DFT results

crystal  symmetry  case  functional  largest moment of an atom by r2SCAN+U+V [μB]
ZnMnF4  I41md  element: Mn  r²SCAN+U+V (U and V by linear response)  4.25
VRbF3  P6_3/mmc  element: V  r²SCAN+U+V (U and V by linear response)  2.28